DFT results

Calculations on Ba2TlP2 [Cmc21] with HSE06 (remark: doubtful) yield a density of states within about 0.2 eV of the Fermi level of 0.228 states/eV per atom. Calculations on RuTa2CN2 [Pm, No. 6] with r²SCAN+SOC yield a density of states within about 0.2 eV of the Fermi level of 0.485 states/eV per atom. With r2SCAN, we obtain for Ga2Pd2Sc [P-3m1, No. 164] a density of states within about 0.2 eV of the Fermi level of 0.304 states/eV per atom, a Drude plasma energy (mean over directions) of 5.008 eV, a Drude plasma energy (in the basal plane) of 4.168 eV, a Drude plasma energy (along c) of 6.363 eV, a resistivity times mean free path, ρλ (mean over directions) of 15.33 10⁻¹⁶ Ω m² and a resistivity times mean free path, ρλ (in the basal plane) of 22.33 10⁻¹⁶ Ω m². With HSEsol, we obtain for Ir6VTi [P-6m2, No. 187] (pressurized to 20 GPa) a density of states within about 0.2 eV of the Fermi level of 0.309 states/eV per atom.